First-principles data

r²SCAN predicts that intermetallic HfZrRh2 (space group Amm2) has a CIELAB lightness L* of 77, an a* coordinate in CIELAB color space of 1, a b* of 2 and a chroma in the CIE L*a*b* colour space of 2. r²SCAN gives Cu4SnP10 (copper tin phosphide) (space group R3m) (temperature: 600 K) a third- to second-order force ratio F3/F2 in percent at classical thermal displacements of 24, a 4ph percentage of the scattering rate of heat-carrying modes of 21 and a percentage contribution of tunneling to thermal conductivity of 18. r²SCAN predicts that FeAu (space group P4/mmm) has an incompressibility of 159 GPa. HSE gives NaCdF3 (space group Pm-3m) a me* of 0.50 mₑ.